Calculations on interstitial calcium in triclinic CaSi2O5 with r²SCAN with HSE06 band edges (remark: further charges may be stable) yield a zero phonon line (hole capture at charge +1) of 4.81 eV, a relaxation energy (hole capture at charge +1) of 1.83 eV, a mean phonon energy (hole capture at charge +1) of 79 meV, a lower bound on the Huang Rhys factor (hole capture at charge +1) of 23.2, a classical barrier to nonradiative capture (hole capture at charge +1) of 1.21 eV and an emission peak if radiative (hole capture at charge +1) of 2.98 eV. With r²SCAN with HSE06 band edges, we obtain for a sulfur-site vacancy in wurtzite-kesterite ZnAg2SiS4 (site 2a at 0.82 0.34 0.72) (remark: further charges may be stable) a zero phonon line (electron capture at charge +2) of 1.67 eV, a relaxation energy (electron capture at charge +2) of 0.53 eV, a mean phonon energy (electron capture at charge +2) of 35 meV, a lower bound on the Huang Rhys factor (electron capture at charge +2) of 15.0, a classical barrier to nonradiative capture (electron capture at charge +2) of 0.61 eV and an emission peak if radiative (electron capture at charge +2) of 1.14 eV. Calculations on Eu on La's site in LaMg2NbN4 (Pmn21) with r²SCAN with HSE06 band edges yield a zero phonon line (hole capture at charge -1) of 2.07 eV, a relaxation energy (hole capture at charge -1) of 0.37 eV, a mean phonon energy (hole capture at charge -1) of 63 meV, a lower bound on the Huang Rhys factor (hole capture at charge -1) of 5.9, a classical barrier to nonradiative capture (hole capture at charge -1) of 1.96 eV and an emission peak if radiative (hole capture at charge -1) of 1.70 eV. With r²SCAN with HSE06 band edges, we obtain for Mg on Sc's site in ScGa3N4 (Cm) (remark: further charges may be stable) a zero phonon line (electron capture at charge 0) of 2.62 eV, a relaxation energy (electron capture at charge 0) of 0.49 eV, a mean phonon energy (electron capture at charge 0) of 62 meV, a lower bound on the Huang Rhys factor (electron capture at charge 0) of 7.9, a classical barrier to nonradiative capture (electron capture at charge 0) of 2.31 eV and an emission peak if radiative (electron capture at charge 0) of 2.13 eV. Calculations on interstitial Cu in CuAlBr4 (P-42c) with r²SCAN+rVV10 with HSE06 band edges yield a zero phonon line (hole capture at charge -1) of 2.49 eV, a relaxation energy (hole capture at charge -1) of 0.64 eV, a mean phonon energy (hole capture at charge -1) of 22 meV, a classical barrier to nonradiative capture (hole capture at charge -1) of 1.32 eV, an emission peak if radiative (hole capture at charge -1) of 1.84 eV and an emission width at 300 K (hole capture at charge -1) of 0.44 eV. Calculations on Tb on Ag's site in AgMgVO4 (Pnma) with r²SCAN with HSE06 band edges (remark: further charges may be stable) yield a zero phonon line (hole capture at charge +1) of 2.51 eV, a relaxation energy (hole capture at charge +1) of 0.92 eV, a mean phonon energy (hole capture at charge +1) of 69 meV, a lower bound on the Huang Rhys factor (hole capture at charge +1) of 13.4, a classical barrier to nonradiative capture (hole capture at charge +1) of 0.68 eV and an emission peak if radiative (hole capture at charge +1) of 1.59 eV. With r²SCAN with HSE06 band edges, we obtain for Cl on O's site in TaVO5 (P21/c) (site 4e at 0.42 0.24 0.55) (remark: further charges may be stable) a zero phonon line (hole capture at charge 0) of 2.85 eV, a relaxation energy (hole capture at charge 0) of 1.06 eV, a mean phonon energy (hole capture at charge 0) of 84 meV, a lower bound on the Huang Rhys factor (hole capture at charge 0) of 12.6, a classical barrier to nonradiative capture (hole capture at charge 0) of 0.76 eV and an emission peak if radiative (hole capture at charge 0) of 1.79 eV. Calculations on nitrogen at the oxygen position in lithium calcium germanate (I-42m) with r²SCAN with HSE06 band edges yield a zero phonon line (electron capture at charge 0) of 3.35 eV, a relaxation energy (electron capture at charge 0) of 1.08 eV, a mean phonon energy (electron capture at charge 0) of 65 meV, a lower bound on the Huang Rhys factor (electron capture at charge 0) of 16.8, a classical barrier to nonradiative capture (electron capture at charge 0) of 1.18 eV and an emission peak if radiative (electron capture at charge 0) of 2.26 eV. With r²SCAN with HSE06 band edges, we obtain for fluorine at the oxygen position in WLu6O12 (R-3) (site 18f at 0.03 0.22 0.4) a zero phonon line (hole capture at charge 0) of 3.51 eV, a relaxation energy (hole capture at charge 0) of 0.90 eV, a mean phonon energy (hole capture at charge 0) of 75 meV, a lower bound on the Huang Rhys factor (hole capture at charge 0) of 11.9, a classical barrier to nonradiative capture (hole capture at charge 0) of 1.91 eV and an emission peak if radiative (hole capture at charge 0) of 2.62 eV. With hybrid DFT (HSE06), we obtain for interstitial Al in cubic Y2O3 (Ia-3) a zero phonon line (hole capture at charge +2) of 4.25 eV, a relaxation energy (hole capture at charge +2) of 1.10 eV, a mean phonon energy (hole capture at charge +2) of 52 meV, a lower bound on the Huang Rhys factor (hole capture at charge +2) of 21.1, a classical barrier to nonradiative capture (hole capture at charge +2) of 2.27 eV and an emission peak if radiative (hole capture at charge +2) of 3.15 eV. With r²SCAN with HSE06 band edges, we obtain for vanadium at the germanium position in Pb3GeO5 (P21) (remark: further charges may be stable) a zero phonon line (hole capture at charge 0) of 2.39 eV, a relaxation energy (hole capture at charge 0) of 0.82 eV, a mean phonon energy (hole capture at charge 0) of 74 meV, a classical barrier to nonradiative capture (hole capture at charge 0) of 0.75 eV, an emission peak if radiative (hole capture at charge 0) of 1.57 eV and an emission width at 300 K (hole capture at charge 0) of 0.61 eV. With r²SCAN+rVV10 with HSE06 band edges, we obtain for F on O's site in Bi3B5O12 (Pnma) (site 4c at 0.34 0.25 0.15) a zero phonon line (hole capture at charge 0) of 3.50 eV, a relaxation energy (hole capture at charge 0) of 1.54 eV, a mean phonon energy (hole capture at charge 0) of 50 meV, a classical barrier to nonradiative capture (hole capture at charge 0) of 0.62 eV, an emission peak if radiative (hole capture at charge 0) of 1.96 eV and an emission width at 300 K (hole capture at charge 0) of 0.76 eV.